DFT results

formula & symmetry & case & method & result \\
\hline
tetragonal La2Ir3CuSb4 & P-4m2 & - & DFT (r2SCAN) & energy above hull 39 meV/atom; cohesive energy 5.07 eV/atom; states at Fermi level 0.42 per eV per atom; unenhanced Sommerfeld coefficient 10.0 mJ/(mol K²); density 10.62 g/cm³; formation energy with spin-orbit coupling -0.721 eV/atom \\
cubic Ti4BN3 & Pm-3m & - & PBEsol+DMFT & electronic heat capacity coefficient γ 8.040 mJ/(mol K²) \\
MnAl2Ge & Cmcm & -3% biaxial strain in the (010) plane & PBEsol+DMFT & electronic heat capacity coefficient γ 17.104 mJ/(mol K²) \\
tetragonal TiNb5Sb2 & P-4m2 & - & DFT (r2SCAN) & energy above hull 12 meV/atom; cohesive energy 5.61 eV/atom; states at Fermi level 0.97 per eV per atom; unenhanced Sommerfeld coefficient 18.24 mJ/(mol K²); density 8.59 g/cm³; formation energy with spin-orbit coupling -0.364 eV/atom \\
hexagonal VS & P-6m2 & - & PBEsol+DMFT & electronic heat capacity coefficient γ 5.002 mJ/(mol K²) \\
cubic WFeRuZn & F-43m & - & DFT (r2SCAN) & energy above hull 150 meV/atom; cohesive energy 5.06 eV/atom; states at Fermi level 0.56 per eV per atom; unenhanced Sommerfeld coefficient 5.28 mJ/(mol K²); density 12.45 g/cm³; formation energy with spin-orbit coupling 0.051 eV/atom \\
rhombohedral Fe6CoGe & R-3m & - & DFT (r2SCAN) & energy above hull 20 meV/atom; cohesive energy 4.66 eV/atom; states at Fermi level 0.54 per eV per atom; unenhanced Sommerfeld coefficient 10.24 mJ/(mol K²); density 8.20 g/cm³ \\
orthorhombic CoNi3P2 & Ibam & - & DFT (r2SCAN) & energy above hull 58 meV/atom; cohesive energy 4.70 eV/atom; states at Fermi level 0.51 per eV per atom; unenhanced Sommerfeld coefficient 7.26 mJ/(mol K²); density 7.43 g/cm³ \\
tetragonal Mg3TiAg4 & P4/mmm & in the unit cell of Mg3ScAg4 & PBEsol+DMFT & electronic heat capacity coefficient γ 16.560 mJ/(mol K²) \\
tetragonal BaMn2Sn2 & I4/mmm & - & DFT (r2SCAN) & isochoric heat capacity (50 K) 56.0 J/(mol K); isochoric heat capacity (100 K) 96.5 J/(mol K); isochoric heat capacity (200 K) 116.5 J/(mol K); isochoric heat capacity (298 K) 121.0 J/(mol K); isochoric heat capacity (600 K) 123.5 J/(mol K); isochoric heat capacity (1000 K) 124.5 J/(mol K) \\
monoclinic WMo3 & P2/m & - & DFT (r2SCAN) & isochoric heat capacity (50 K) 17.2 J/(mol K); isochoric heat capacity (100 K) 56.4 J/(mol K); isochoric heat capacity (200 K) 85.2 J/(mol K); isochoric heat capacity (298 K) 92.8 J/(mol K); isochoric heat capacity (600 K) 98.0 J/(mol K); isochoric heat capacity (1000 K) 99.2 J/(mol K) \\
tetragonal TiCu2Zn3 & P4/mmm & - & DFT (r2SCAN) & energy above hull 22 meV/atom; cohesive energy 2.98 eV/atom; states at Fermi level 0.32 per eV per atom; unenhanced Sommerfeld coefficient 4.50 mJ/(mol K²); density 7.66 g/cm³ \\
monoclinic GeOSe & P21/c & - & r2SCAN+rVV10 & vibrational entropy (50 K) 14.4 J/(mol K); vibrational entropy (100 K) 33.6 J/(mol K); vibrational entropy (200 K) 65.1 J/(mol K); vibrational entropy (298 K) 88.2 J/(mol K); vibrational entropy (600 K) 135.0 J/(mol K); vibrational entropy (1000 K) 171.6 J/(mol K) \\
Li16Ta2ON8 & R-3 & - & DFT (r2SCAN) & vibrational entropy (50 K) 11 J/(mol K); vibrational entropy (100 K) 59 J/(mol K); vibrational entropy (200 K) 216 J/(mol K); vibrational entropy (298 K) 381 J/(mol K); vibrational entropy (600 K) 770 J/(mol K); vibrational entropy (1000 K) 1094 J/(mol K) \\
orthorhombic V12Sn3P & Pmmm & - & DFT (r2SCAN) & energy above hull 61 meV/atom; cohesive energy 4.56 eV/atom; states at Fermi level 0.77 per eV per atom; unenhanced Sommerfeld coefficient 29.3 mJ/(mol K²); density 7.12 g/cm³; formation energy with spin-orbit coupling -0.234 eV/atom \\
hexagonal SrCaNi4Sn2 & P-6m2 & - & DFT (r2SCAN) & energy above hull 65 meV/atom; cohesive energy 3.95 eV/atom; states at Fermi level 0.57 per eV per atom; unenhanced Sommerfeld coefficient 10.72 mJ/(mol K²); density 6.03 g/cm³; formation energy with spin-orbit coupling -0.325 eV/atom \\